{"formula": "Ta3Ni2", "sg": "I4/mmm, No. 139", "xc": "r2SCAN+rVV10", "conventional cell volume [Å³]": 149.2, "number of formula units Z": 2}
{"formula": "B2 AuMg", "sg": "Pm-3m, No. 221", "xc": "PBE", "conventional cell volume [Å³]": 36.02, "number of atoms in the cell": 2, "volume per atom [Å³]": 18.01}
{"formula": "In2S", "sg": "R-3m, No. 166", "xc": "PET-MAD-S 1.6 (machine-learned potential)", "conventional cell volume (hexagonal axes) [Å³]": 466.3, "number of atoms in the cell": 18}
{"formula": "Nb3Al", "sg": "Immm, No. 71", "xc": "PBEsol", "conventional cell volume [Å³]": 137.6, "number of formula units Z": 2, "volume per atom [Å³]": 17.20}